Simulation summary

We ran r2SCAN on H1 Nb3 Sn1 in Ama2 and found that its B$_{0}$ is 173 GPa.
When Al1 In3 Mo2 Sc1 in Fmm2 is calculated with r2SCAN-L, the near-Fermi-level density of states (DOS, window half-width ≈ 0.4 eV) is 0.566 states/eV per atom.
When Au1 K5 Sb2 in R$\bar{3}$m is calculated with r2SCAN+rVV10, the Sb 5p orbital occupancy per atom is 4.6 and the centre of gravity of the occupied Sb 5p states with respect to the top of the valence band is -0.94 eV.
When amorphous In–As–Se (10 at.% In, 27 at.% As and 63 at.% Se) is calculated with r2SCAN (remark: a learned potential made the glass), the static dielectric constant ε$_{0}$ is 13.417.
When As1 Cd1 Cl1 Se2 in C2/m is calculated with r2SCAN+rVV10, the magnitude of e²qQ/h at the Cl site is 15.1 MHz and the highest Cl NQR frequency is 7.81 MHz.
We ran r2SCAN on BaPd3In in Imma and found that its B$_{0}$ is 65 GPa.
We ran r2SCAN+U on Co1 F7 Y1 in P2$_{1}$/c and found that its E$_{f}$ is -2.95 eV atom⁻¹.
We ran rev-vdW-DF2 on Mn1 Rh1 Se4 in P2/m and found that its net spin moment is 0.46 μB per atom.